AgCeRbSe3 (No. 63) was studied in r2SCAN+rVV10, where its number of electrons in occupied 4p states per Rb atom equals 6.0, its occupied Rb 4p band centre relative to the VBM equals -10.37 eV, its number of electrons in occupied 4d states per Ag atom equals 9.8, its occupied Ag 4d band centre relative to the VBM equals -3.64 eV, its number of electrons in occupied 5d states per Ce atom equals 2.2 and its number of electrons in occupied 4f states per Ce atom equals 1.1.

Within r2SCAN+rVV10 with HSE06 band edges, a trigonal SiTe2(01-11)/cubic PbS(100) Schottky contact (remark: this method failed a lab check: a barrier's change between two metals on one substrate) is found to have a hole injection barrier of -0.164 eV.

Within MACE-MPA-0 (machine-learned potential), CaO6Sc2Zr (No. 148) is found to have a frequency of the lowest Γ-point optical mode (negative values denote imaginary frequencies) of 148.1 1/cm.

B2Ca2O5 (No. 14) was studied in r2SCAN, where its avg. on-site spring constant k of Ca equals 141 N/m, its avg. on-site spring constant k of B equals 632 N/m and its avg. on-site spring constant k of O equals 341 N/m.

amorphous Si57B43 at 2.171 g/cm³ was studied in r2SCAN+rVV10 (remark: a learned potential made the glass), where its harmonic heat capacity at 500 K equals 1.04 J g⁻¹ K⁻¹ and its harmonic heat capacity at 600 K equals 1.09 J g⁻¹ K⁻¹.

A (101) slab of L10 GaTi (No. 123) (outermost layer GaTi, subsurface GaTi) was studied in r2SCAN, where its surface formation energy equals 1.71 J m-2.

BaCa2O2S2Sr (No. 156) was studied in PBEsol (remark: without LO-TO splitting), where its maximum zone-center phonon frequency (no LO-TO splitting) equals 549 1/cm.

KPdPS4 (I4/mcm) was studied in r2SCAN+rVV10, where its EFG V_zz (S) equals 15.3 ×10²¹ V/m², its EFG asymmetry (S) equals 0.91, its abs(C_Q) for S equals 25.8 MHz and its highest NQR transition frequency for S equals 14.6 MHz.

In3AlN3P (P3m1) was studied in vdW-DF-cx (remark: doubtful: it includes the strain energy of another functional's geometry), where its E_f equals -0.28 eV/atom.

ZrAl3-type InPd3 (No. 139) (+1% uniaxial strain along [001]) was studied in HSE06, where its calculated E_gap equals 0.00 eV.

Ga2PbBr6 (R3) was studied in r2SCAN+D3(BJ), where its E_f equals -1.12 eV/atom.

F6KTa (No. 132) was studied in r2SCAN shifted to the HSE06 gap, where its refractive index in the long-wavelength limit equals 1.45, its electronic dielectric constant equals 2.10, its refractive index at a wavelength of 589 nm equals 1.46, its double refraction at long wavelengths equals 0.003, its birefringence Δn at 589 nm equals 0.003 and its Abbe number equals 72.

Within r2SCAN+rVV10, a (101) slab of defect chalcopyrite CdIn2Se4 (No. 82) is found to have a surface formation energy of 0.66 J m-2.

Mg2NiIr3Si4 (P-4m2) was studied in r2SCAN, where its width of the hyperbolic frequency range equals 0.00 eV and its interband ε_2 averaged over 800–2500 nm equals 45.

Within r2SCAN+rVV10, melt-quenched amorphous Hf0.59Zr0.35Ba0.06O1.94 (remark: a learned potential made the glass) is found to have a ρ of 7.754 g cm⁻³, a modulus of elasticity of 130.604 GPa, a mean cation coordination number of 6.549, a mean nearest-neighbour bond distance of 2.169 Å and an energy of formation from the elements of -3.688 eV/atom.

GeMg5Rh6 (No. 71) was studied in r2SCAN, where its ε_2 at 3 eV excluding the intraband (Drude) term equals 10 and its ε_2 at 5 eV excluding the intraband (Drude) term equals 6.7.

IrLa2O7Rb2 (No. 167) was studied in r2SCAN, where its number of electrons in occupied 5d states per Ir atom equals 6.0, its occupied Ir 5d band centre relative to the VBM equals -4.85 eV, its number of electrons in occupied 2p states per O atom equals 4.9 and its occupied O 2p band centre relative to the VBM equals -2.16 eV.

C on Sb's site in Hf2ZrPt4Sb4 (I-42m) (site 4e at 0 0 0.27) was studied in r2SCAN with HSE06 band edges, where its (0/+) defect level above the top of the valence band equals 0.40 eV, its (0/+) defect level below the bottom of the conduction band equals 1.06 eV, its (-/0) defect level above the top of the valence band equals 0.66 eV and its (-/0) defect level below the bottom of the conduction band equals 0.81 eV.

Within HSE06, Al2In5P7 (No. 160) is found to have an electron band mass of 0.12 m_e.

Within PBEsol, AuPt2Sn6 (No. 162) is found to have an E_f of -0.31 eV/atom.

Within r2SCAN, Al2C2CrZr3 (No. 156) (on the lattice of Ta3CrAl2C2) is found to have a density of states within about 0.2 eV of the Fermi energy of 0.440 states/eV per atom.

InPS3Zn3 (No. 160) was studied in r2SCAN+rVV10, where its V/N equals 21.0 Å³ per atom.

Si(110) with an Er3Si5 overlayer, with segregated N was studied in r2SCAN with HSE06 band edges (remark: this method failed its lab check; 4f levels left out), where its electron injection barrier equals 0.47 eV and its hole injection barrier equals 0.65 eV.

Ca2O8Ru3 (No. 12) was studied in r2SCAN, where its net magnetic moment μ equals 0.00 μ_B/atom.